## CaSc3Pt4 (space group P4/mmm)
DFT-r2SCAN results
field gradient Vzz (Ca): -0.14 ×10²¹ V/m²
field gradient's asymmetry (Ca): 0.00
quadrupole coupling size (Ca): 0.135 MHz
highest NQR line (Ca): 0.029 MHz

## Zr2N2O (space group No. 12), (010) slab, 6.4 Å thick film
r²SCAN+D3(BJ)-ATM results
surface energy: 1.46 J/m²

## Hf0.5Sm0.5N (space group Fm-3m), random alloy
DFT-r2SCAN results
mixing energy: 15.5 meV/atom
interaction parameter: 0.124 eV per shared site
net spin moment without 4f moments: 0.00 μB/atom
density: 10.89 g/cm³
volume above Vegard's law: -1.0 %

## NbMoCo6 (space group No. 187)
r²SCAN with spin–orbit coupling results
spin magnetisation: 0.37 T

## monolayer BN stacked on monolayer WTeS
HSE06 with r²SCAN's spin-orbit shift results
computed lower sheet's gap: 1.65 eV
computed upper sheet's gap: 5.65 eV

## Sr2ZrO4 (space group No. 55), electrons in the conduction band
r²SCAN with spin–orbit coupling results
Seebeck coefficient at 900 K (doping 1e+18 per cm³): -622 μV/K
Seebeck coefficient at 900 K (doping 1e+19 per cm³): -424 μV/K
Seebeck coefficient at 900 K (doping 1e+20 per cm³): -234 μV/K
Seebeck coefficient at 900 K (doping 1e+21 per cm³): -90 μV/K

## Cu2Mn(PO4)2 (space group No. 1)
r²SCAN+U results
mean Bader basin volume (Cu): 10.8 Å³
mean Bader basin volume (Mn): 10.7 Å³
mean Bader basin volume (P): 2.7 Å³
mean Bader basin volume (O): 13.7 Å³

## CsSmMo2O8 (space group P-3m1)
DFT-r2SCAN results
remark: 4f levels left out
computed band gap: 4.50 eV

## KAg5S3 (space group P-62c), interstitial H
r²SCAN with HSE06 band edges results
transition level above valence band (+1/0): 1.18 eV
transition level below conduction band (+1/0): 0.03 eV

## CrMoO4 (space group Cmm2), (111) surface, ending in half a plane of Cr over O and MoO, from the bulk band edges
DFT-r2SCAN results
surface ionization energy: 6.37 eV

## Hf2Zr2CN3 (space group Pmm2), on the lattice of Hf2Ti2CN3
OFR2 results
density of states within about 0.2 eV of the Fermi level: 0.277 states/eV per atom

## KTi2O2N (space group No. 164)
DFT-r2SCAN results
shear modulus: 104 GPa
Young's modulus: 258 GPa

## MoAl (space group Fd-3m)
DFT-r2SCAN results
unscreened plasma energy of free electrons: 3.55 eV
lowest plasmon: 19.78 eV
plasmonic quality −ε1/ε2 at 633 nm: 0.37
sunlight absorbed by an opaque piece: 40 %
daylight through a 10 nm film: 29 %
mean interband ε2 from 800 to 2500 nm: 54

## monoclinic gallia, Be–Ti complex (Be_{Ga}–Ti_{Ga})
DFT-r2SCAN results
remark: the host may rearrange around Be_Ga–Ti_Ga(+2)
binding energy (positive if they attract) (Be_Ga(+1) + Ti_Ga(+1) → Be_Ga–Ti_Ga(+2)): -0.13 eV

## ScMnP (space group No. 189)
DFT-r2SCAN results
mean interband ε2 from 800 to 2500 nm: 25

## In2VO5 (space group Pnma)
derived from displacements and Berry phases for the dielectric response (r²SCAN+U) results
mean frequency of the polar vibrations: 241 cm⁻¹

## SrIrO3 (space group P-1)
DFT-r2SCAN results
energy above hull: 38 meV/atom
cohesive energy: 5.30 eV/atom
density: 8.62 g/cm³

## hafnium monosilicide (space group No. 63)
DFT-r2SCAN results
bulk modulus: 161 GPa

## V10Ge6B (space group P-31m)
DFT-r2SCAN results
mean Bader basin volume (V): 10.6 Å³
mean Bader basin volume (Ge): 17.8 Å³
mean Bader basin volume (B): 11.8 Å³

## CoRh2Be (space group No. 123)
DFT-r2SCAN results
density: 9.76 g/cm³
energy above competing phases: 27 meV/atom
cohesive energy: 5.14 eV/atom
states at Fermi level: 0.64 per eV per atom

## AgAu5In2 (space group No. 55)
DFT-r2SCAN results
electrons per atom (filled shells, In 5p): 2.4
band centre from the Fermi level (filled shells, In 5p): -4.16 eV

## cotunnite (PbCl2) (space group Pnma)
r²SCAN+rVV10 results
electron mass (along b): 0.35 m_e
electron mass (along a): 0.85 m_e
electron mass (along c): 2.2 m_e

## Rb2SeF6 (space group No. 164)
DFT-r2SCAN results
energy above hull: 0.0 meV/atom
cohesive energy: 3.43 eV/atom
density: 4.06 g/cm³

## Bi4B6O15 (space group No. 15)
DFT-r2SCAN results
electrons per atom (filled shells, O 2p): 4.9
band centre from the valence band top (filled shells, O 2p): -3.35 eV